Simulation summary

YTi$_7$Nb$_8$C$_{16}$ (P$\bar{1}$) by DFT-r2SCAN -> E$_{form}$ -0.77 eV atom⁻¹
Ru2AgCu5 (P3m1) by PET-OMat-S (machine-learned potential) -> E$_{form}$ 0.23 eV atom⁻¹